SevenNet-0 (machine-learned potential) run on In (space group Fm-3m) finished: unit-cell volume (4 atoms) = 110.6 Å³
DFT-r2SCAN run on Ti3Ge (space group No. 63) finished: unit-cell volume = 256.5 Å³, number of atoms in the cell = 16, volume per atom = 16.03 Å³
DFT-r2SCAN run on Ga9Cu2Sc3 (space group No. 71) finished: unit-cell volume (28 atoms) = 459.2 Å³
DFT-PBEsol run on Cu3Ba2P (space group No. 25) finished: unit-cell volume = 137.6 Å³, number of formula units Z = 1
rev-vdW-DF2 run on MnN2Se2 (space group P-3m1) finished: unit-cell volume = 102.8 Å³, number of formula units Z = 1, volume per atom = 20.55 Å³
DFT-PBEsol run on ZrPbO4 (space group No. 88) finished: unit-cell volume (24 atoms) = 289.4 Å³
r2SCANh run on Ti3Sr2O8 (space group No. 65) finished: unit-cell volume = 300.8 Å³, number of formula units Z = 2
DFT-HSE06 run on MgZnGa (space group P63/mmc) finished: unit-cell volume = 107.1 Å³, number of formula units Z = 2
DFT-r2SCAN run on PdAl (space group P213) finished: unit-cell volume (Z = 4) = 115.1 Å³
DFT-r2SCAN run on Zn4Ag5Ca2 (space group No. 71) finished: unit-cell volume (Z = 2) = 436.5 Å³, volume per atom = 19.84 Å³
vdW-DF-C09 run on In2Al2Ba3 (space group No. 71) finished: unit-cell volume = 494.5 Å³, number of atoms in the cell = 14, volume per atom = 35.32 Å³
r2SCAN+U run on V8Sr16O31 (space group No. 1) finished: unit-cell volume = 747.5 Å³, number of atoms in the cell = 55
MACE-MPA-0 (machine-learned potential) run on La2InGe3Al4 (space group No. 38) finished: unit-cell volume (Z = 2) = 442.5 Å³, volume per atom = 22.13 Å³
r2SCAN+rVV10 run on SrAg2 (space group Imma) finished: unit-cell volume = 299.3 Å³, number of atoms in the cell = 12, volume per atom = 24.94 Å³
DFT-PBEsol run on MnCd2ZnO4 (space group P3m1) finished: unit-cell volume (Z = 1) = 114.0 Å³
DFT-PBEsol run on MgMn2SnO6 (space group R3) finished: unit-cell volume (hexagonal axes) = 318.4 Å³, number of formula units Z = 3
SOGGA11 run on AuBa2As (space group No. 71) finished: unit-cell volume (Z = 2) = 261.3 Å³, volume per atom = 32.66 Å³
SCAN+rVV10 run on Ag3Ca3AsSb2 (space group No. 189) finished: unit-cell volume = 209.1 Å³, number of formula units Z = 1
DFT-r2SCAN run on Ta2BC (space group Cmcm) finished: unit-cell volume (Z = 4) = 181.1 Å³
DFT-r2SCAN run on AlInCd4Mg12Tl2Se18 (space group No. 6) finished: unit-cell volume = 1039 Å³, number of formula units Z = 1
DFT-PBE run on ReGa2Sn (space group P42/mnm) finished: unit-cell volume = 325.8 Å³, number of atoms in the cell = 16
DFT-r2SCAN run on SiO2 (space group C2/m) finished: unit-cell volume (144 atoms) = 1676 Å³
r2SCAN+rVV10 run on Cd2MgS3 (space group No. 44) finished: unit-cell volume = 289.6 Å³, number of formula units Z = 2
r2SCAN+U run on NiBi12O20 (space group No. 5) finished: unit-cell volume = 1055 Å³, number of atoms in the cell = 66, volume per atom = 15.99 Å³
PBE+D3(BJ) run on SnTi2MoS8 (space group P3m1) finished: unit-cell volume (12 atoms) = 226.0 Å³, volume per atom = 18.83 Å³
DFT-r2SCAN run on NiNbTi (space group No. 70) finished: unit-cell volume = 725.3 Å³, number of atoms in the cell = 48, volume per atom = 15.11 Å³
DFT-r2SCAN run on Mo2MgSi2 (space group No. 127) finished: unit-cell volume (10 atoms) = 145.0 Å³
DFT-PBEsol run on Hf2YN3 (space group No. 164) finished: unit-cell volume = 73.14 Å³, number of atoms in the cell = 6, volume per atom = 12.19 Å³
r2SCAN+rVV10 run on Al2Ga2Ge9SiO26 (space group No. 2) finished: unit-cell volume = 365.2 Å³, number of formula units Z = 1, volume per atom = 9.130 Å³
DFT-PBEsol run on SnCaO2S (space group No. 123) finished: unit-cell volume = 83.95 Å³, number of atoms in the cell = 5
HSEsol run on In7Ag16SbB8S32 (space group No. 82) finished: unit-cell volume = 2528 Å³, number of formula units Z = 2
DFT-r2SCAN run on rock-salt ErSb (space group No. 225) finished: unit-cell volume = 238.7 Å³, number of atoms in the cell = 8, volume per atom = 29.83 Å³